## body-centered cubic Ag$_3$PO$_4$
rVV10 results
heat of formation: -1.2 eV atom⁻¹
experiment: formation enthalpy -990 kJ/mol, or -1.28 eV/atom (cubic, 298 K)

## ScNi$_4$Zn [F$\bar{4}$3m]
r²SCAN results
bulk modulus: 168 GPa

## NbPt$_{12}$Al$_3$ [P4/mmm]
r²SCAN results
plasma frequency ω$_p$: 2.85 eV
√⟨v_F²⟩: 3.22 ×10⁵ m/s
λ × ρ$_0$: 21.6 ×10⁻¹⁶ Ω m²
lowest Drude plasma frequency: 2.49 eV
maximum plasma energy ħω_p: 3.01 eV
resistivity–mean free path product along the best axis: 19.3 ×10⁻¹⁶ Ω m²

## Mn$_3$Co$_7$Si$_2$ [Immm], dilute Cu impurity
r²SCAN results
dilute heat of solution of Cu: 0.69 eV
enthalpy of dissolution per Cu atom at saturation: 0.69 eV
change in supercell volume due to one Cu atom: 1.1 Å3
excess of the dissolution enthalpy at saturation over its element-referenced value: 0.00 eV